According to r2SCAN, Gd8Ti7O24 [P-1] has a unit cell volume of 465.7 Å³ and a number of formula units Z of 1.
According to PBEsol, Pt6Ga8Si [R-3] has a volume of the unit cell (hexagonal axes, Z = 3) of 726.6 Å³.
At the r2SCAN level, Ba6Au3Ge [P21/m] shows a cell volume V (20 atoms) of 822.8 Å³.
According to PBEsol, Ag3PdAl3 [I4mm] has a volume of the conventional unit cell (Z = 2) of 218.9 Å³.
According to PET-OMAD-S (machine-learned potential), SrPd2Pt2Ag [Imm2] has a volume of the unit cell (12 atoms) of 214.9 Å³.
At the HSE06 level, Bi3O4Cl [C2/c] shows a unit-cell volume (Z = 4) of 621.4 Å³.
According to r2SCANh, Sr-åkermanite (Sr2MgSi2O7) [P-421m] has a unit cell volume (Z = 2) of 329.8 Å³.
According to LDA, rock-salt ScN [Fm-3m] has a unit cell volume (8 atoms) of 87.18 Å³.
At the r2SCAN level, YHg [Fm-3m] shows a volume of the conventional unit cell of 229.0 Å³ and a number of formula units Z of 4.
At the WC level, CsKTeCl4I2 [I-4m2] shows a volume of the conventional unit cell (Z = 2) of 632.6 Å³.
At the r2SCAN level, Pt4Ag4Ga [P-3m1] shows a unit cell volume (Z = 2) of 300.8 Å³ and a volume per atom of 16.71 Å³.
At the PET-OMat-S (machine-learned potential) level, Pb2CdNSb [P4/mmm] shows a unit cell volume (Z = 1) of 123.2 Å³.
According to r2SCAN+rVV10, HgZn3Se4 [P-43m] has a unit cell volume of 191.5 Å³ and a number of formula units Z of 1.
At the r2SCAN level, Ca3VN3 [Cmcm] shows a unit-cell volume (28 atoms) of 443.1 Å³.
At the r2SCAN level, Ti3PtC2 [P63/mmc] shows a unit cell volume of 145.6 Å³ and a number of atoms in the cell of 12.
At the PET-MAD-S 1.6 (machine-learned potential) level, ScBiO3 [Cc] (remark: doubtful) shows a unit-cell volume (Z = 8) of 549.4 Å³ and a volume per atom of 13.74 Å³.
According to r2SCAN, K4V2O7 [C2/m] has a unit cell volume (26 atoms) of 489.3 Å³ and a volume per atom of 18.82 Å³.
According to vdW-DF-cx, HfTi3N4Cl4 [Cmm2] has a unit cell volume (24 atoms) of 416.4 Å³.
At the PBE level, MoNiAs [Pnma] shows a conventional cell volume (12 atoms) of 164.2 Å³.
At the r2SCAN level, Ti2CuCd [P4/nmm] shows a conventional cell volume (8 atoms) of 131.6 Å³ and a volume per atom of 16.45 Å³.
At the SevenNet-0+D3(BJ) (machine-learned potential) level, YOBr [P4/nmm] shows a volume of the unit cell (6 atoms) of 119.3 Å³.
According to r2SCAN, Cd2ZnS3 [I4/mmm] has a conventional cell volume (12 atoms) of 229.0 Å³ and a volume per atom of 19.08 Å³.
At the SevenNet-l3i5+D3(BJ) (machine-learned potential) level, Eu2H3Br [P-3m1] shows a conventional cell volume of 98.45 Å³ and a number of atoms in the cell of 6.
According to r2SCAN+rVV10, BaCuInS3 [Pna21] has a cell volume of 581.5 Å³ and a number of atoms in the cell of 24.
At the PBEsol level, BaScSnF [P4/nmm] shows a unit cell volume of 213.8 Å³ and a number of atoms in the cell of 8.
At the r2SCAN level, NiBO3 [R-3] shows a unit-cell volume (hexagonal axes, Z = 6) of 247.2 Å³ and a volume per atom of 8.240 Å³.
At the rVV10+U level, Au2Al2SSe3 [C2] shows a cell volume V of 384.6 Å³, a number of formula units Z of 2 and a volume per atom of 24.04 Å³.
According to r2SCAN, Ni3CuZn4 [I4/mmm] has a conventional cell volume (16 atoms) of 188.2 Å³.
According to PET-OMAD-S (machine-learned potential), MgTaRu2 [Fm-3m] has a unit cell volume of 236.8 Å³ and a number of atoms in the cell of 16.
According to r2SCAN, IrCu [P4/nmm] has a unit cell volume (4 atoms) of 51.84 Å³.
At the r2SCAN level, ZnB2O4 [C2/c] shows a unit cell volume (28 atoms) of 224.3 Å³.
According to r2SCAN, Nb3RuCN2 [Immm] has a volume of the unit cell of 164.3 Å³ and a number of formula units Z of 2.